Computed values

Within TASK, antifluorite K2ReCl6 [Fm-3m] (+3% uniaxial strain along [001], other dimensions held) (remark: not the ground state) is found to have a largest local magnetic moment (spin contribution) of 2.471 μ_B. When unstrained K2ReCl6 (Fm-3m) is measured, the ordered moment is 2.6 μB (for Re, 4.2 K).

Within DFT-r2SCAN, AlAuSc2 [P4/mmm, no. 123] is found to have an electric field gradient Vzz at Sc of -1.62 ×10²¹ V/m², a quadrupole asymmetry parameter for scandium of 0.86, an abs(CQ) for Sc of 8.60 MHz, a maximum scandium nuclear quadrupole resonance (NQR) frequency of 1.70 MHz, an electric field gradient Vzz at Al of -1.58 ×10²¹ V/m² and a quadrupole asymmetry parameter for aluminum of 0.00.

Within DFT-r2SCAN, Ag2Pd7La3 [R-3m, no. 166] is found to have an electric field gradient Vzz at Ag of -12.0 ×10²¹ V/m² and a quadrupole asymmetry parameter for silver of 0.00.

Al12Pd7Ca2 [P-6, no. 174] was studied in DFT-r2SCAN, where its elastic shear modulus equals 35.9 GPa, its elastic modulus (E) equals 97.2 GPa, its ν equals 0.35, its crystal density equals 5.40 g/cm^3, its bulk modulus under hydrostatic loading equals 111 GPa and its A^U equals 0.66.

ScGdSi [I4/mmm, no. 139] was studied in DFT-r2SCAN, where its computed band gap Eg equals 0.00 eV.

Within DFT-r2SCAN, AgCoY4 [F-43m, no. 216] is found to have an electron count per formula unit in the interstitial region of 0.35.

Within DFT-r2SCAN, CrP2O8 [C2/c, no. 15] (T = 600 K) is found to have a cubic anharmonic force as a percentage of the harmonic force at classical thermal displacements of 20, a percentage contribution of four-phonon processes to the scattering of heat-carrying phonons of 26 and a percentage of lattice thermal conductivity from wave-like tunnelling of 21.

RuCo2Hf3 [P4/mmm, no. 123] was studied in DFT-r2SCAN, where its DOS at EF with SOC equals 0.34 per eV per atom and its E_coh with spin-orbit coupling equals 6.13 eV/atom.